Simulation summary

Crystal  Symmetry  Case  Theory  Remark  Result
Hf1 S2  #166  N-on-S substitution (N_S), 6c site (0, 0, 0.21)  r2SCAN+rVV10 with HSE06 band edges  further charges may be stable  (0/−1) acceptor level above the valence band 0.09 eV; (0/−1) acceptor level below the conduction band 1.72 eV
S1 Se2 Zn3  #9  F-on-S substitution (F_S)  HSE06  -  (+1/−1) transition level above the valence band 2.23 eV; (+1/−1) transition level below the conduction band 0.44 eV
Ca3 Mg1 O4  #65  native O interstitial (Oᵢ)  HSE06  -  (0/−2) transition level above the valence band 3.48 eV; (0/−2) transition level below the conduction band 2.13 eV
MgCd3Te4  Amm2  F on Te's site, site 2b at 0.5 0 0.12  HSE06  -  (+1/−1) transition level above the valence band 1.52 eV; (+1/−1) transition level below the conduction band 0.40 eV
HgGa4Sb4Te  R3m  Li on Hg's site  HSE06  -  (0/−1) acceptor level above the valence band 0.02 eV; (0/−1) acceptor level below the conduction band 0.55 eV
hexagonal La₂O₃  #164  Sr–N complex (Sr_La–N_O)  HSE06  -  (−1/−2) double acceptor level above the valence band 2.52 eV; (−1/−2) double acceptor level below the conduction band 2.78 eV
Ca4NiO6  R-3c  Ca vacancy, site 6a at 0 0 0.25  HSE06  -  (+2/0) transition level above the valence band 0.89 eV; (+2/0) transition level below the conduction band 2.15 eV; (0/−2) transition level above the valence band 1.23 eV; (0/−2) transition level below the conduction band 1.81 eV
RhF3  R-3c  interstitial Rh  HSE06  -  (+2/+1) double donor level above the valence band 1.06 eV; (+2/+1) double donor level below the conduction band 2.09 eV; (+1/0) donor level above the valence band 1.77 eV; (+1/0) donor level below the conduction band 1.37 eV
ferroelectric LiTaO3  R3c  Mo on Li's site  DD-RSH-CAM  -  (+5/+4) transition level above the valence band 2.77 eV; (+5/+4) transition level below the conduction band 3.91 eV; (+4/+3) transition level above the valence band 3.22 eV; (+4/+3) transition level below the conduction band 3.46 eV; (+3/+2) triple donor level above the valence band 3.62 eV; (+3/+2) triple donor level below the conduction band 3.07 eV
Ag2 O9 Ti4  #12  O vacancy (V_O), 4i site at (0.48, 0, 0.14)  DD-RSH-CAM  -  (+2/0) transition level above the valence band 2.31 eV; (+2/0) transition level below the conduction band 1.94 eV; (0/−1) acceptor level above the valence band 2.86 eV
Na2PtH6  Fm-3m  Ca on Na's site  HSE06  -  (+1/0) donor level above the valence band 4.48 eV; (+1/0) donor level below the conduction band 0.13 eV
Mg2 Mo3 O8  #186  Mo-on-Mg antisite defect (Mo_Mg), Wyck. 2b, frac. coords. 1/3 2/3 0.44  DD-RSH-CAM  further charges may be stable  (+3/+2) triple donor level above the valence band 0.18 eV; (+3/+2) triple donor level below the conduction band 3.47 eV; (+2/+1) double donor level above the valence band 1.13 eV; (+2/+1) double donor level below the conduction band 2.51 eV; (+1/0) donor level above the valence band 2.81 eV; (+1/0) donor level below the conduction band 0.83 eV
Ge2 Mg1 O5  #2  Al-on-Mg substitution (Al_Mg)  r2SCAN with HSE06 band edges  -  (+1/0) donor level above the valence band 4.63 eV; (+1/0) donor level below the conduction band 0.03 eV
Sr2ZnP2  Ibam  Li on Zn's site  HSE06  -  (0/−1) acceptor level above the valence band 0.02 eV; (0/−1) acceptor level below the conduction band 1.38 eV
monoclinic ZrO₂  -  N–Cl complex (N_O–Cl_O)  PBE0  Cl_O–N_O(+6) may not be converged; Cl_O–N_O(+5) may not be converged  (+6/+5) transition level above the valence band 1.20 eV
TeSe5  C2  Se vacancy, site 4c at 0.11 0.61 0.34  r2SCAN+rVV10 with HSE06 band edges  further charges may be stable  (+2/+1) double donor level above the valence band 0.17 eV; (+2/+1) double donor level below the conduction band 1.21 eV; (+1/−1) transition level above the valence band 0.48 eV; (+1/−1) transition level below the conduction band 0.90 eV; (−1/−2) double acceptor level above the valence band 0.76 eV; (−1/−2) double acceptor level below the conduction band 0.62 eV